First-principles data

At the r²SCAN level, NaAgCu2Cl4 [I-42m] shows a volume of the conventional unit cell (16 atoms) of 369.1 Å³ and a volume per atom of 23.07 Å³.
At the WC level, Sr2HgO2Br2 [C2/m] shows a unit cell volume (14 atoms) of 319.3 Å³.
According to rev-vdW-DF2, Nb7Mo2Pd [R-3m] has a volume of the unit cell (hexagonal axes, Z = 3) of 510.0 Å³.
According to rev-vdW-DF2, 1T-SiTe2 [P-3m1] has a cell volume V of 82.92 Å³ and a number of atoms in the cell of 3.
At the rSCAN level, rock-salt NbC [Fm-3m] shows a cell volume V (Z = 4) of 89.51 Å³.
At the r²SCAN level, CaPdPtIn5 [Imm2] shows a unit cell volume (16 atoms) of 367.0 Å³.
According to r²SCAN, ScHf2Ni4Ge2Si2 [Immm] has a cell volume V (22 atoms) of 315.3 Å³.
According to r²SCAN, RaHfO3 [Pm-3m] has a unit cell volume (5 atoms) of 75.04 Å³.
At the HSE06 level, Ca2Rh [I4/mcm] shows a conventional cell volume (Z = 4) of 311.9 Å³ and a volume per atom of 25.99 Å³.
At the r²SCAN level, Hf2C [Pnma] shows a volume of the conventional unit cell (Z = 4) of 196.0 Å³ and a volume per atom of 16.34 Å³.
According to HSE06, Cs2HgSn3S8 [P212121] has a conventional cell volume of 1907 Å³ and a number of atoms in the cell of 56.
According to r²SCAN+D4, AuTe2Br [Cmcm] has a unit cell volume of 459.5 Å³ and a number of formula units Z of 4.
At the GGA-PBEsol level, In2SbAs [P-4m2] shows a conventional cell volume of 250.6 Å³ and a number of atoms in the cell of 8.
According to PBE+D3, cubic spinel CdCr2O4 has a volume of the unit cell of 640.6 Å³ and a number of formula units Z of 8.
According to r²SCAN+rVV10, PbS [I4/mmm] has a volume of the unit cell of 105.0 Å³, a number of atoms in the cell of 4 and a volume per atom of 26.26 Å³.
According to PET-OMat-S (machine-learned potential), Sb [I4/mmm] (remark: doubtful: it relaxed to a cell whose proportions differ from the given one's by over 8%) has a cell volume (2 atoms) of 55.39 Å³ and a volume per atom of 27.69 Å³.
At the r²SCAN level, RuNiSi2 [P21] shows a volume of the unit cell (Z = 2) of 95.97 Å³.
At the HSE06 level, SrCu [P63/mmc] shows a unit-cell volume of 257.9 Å³ and a number of atoms in the cell of 8.
At the r²SCAN level, BaNiGe [Pnma] shows a unit cell volume (Z = 4) of 315.4 Å³.
According to r²SCAN, W4CuAgGa2 [Pm] has a volume of the conventional unit cell of 123.8 Å³, a number of formula units Z of 1 and a volume per atom of 15.48 Å³.
At the GGA-PBEsol level, chalcopyrite MgGeAs2 shows a unit cell volume of 394.8 Å³, a number of formula units Z of 4 and a volume per atom of 24.68 Å³.
According to r²SCAN+D4, LiMgPO4 [Pnma] has a unit cell volume of 275.8 Å³ and a number of atoms in the cell of 28.
According to GGA-PBEsol, Pb2AlTaO6 [P4/mmm] has a cell volume of 121.7 Å³ and a number of atoms in the cell of 10.
According to r²SCAN+rVV10, Ta2S5 [Pm] has a unit-cell volume (70 atoms) of 1373 Å³.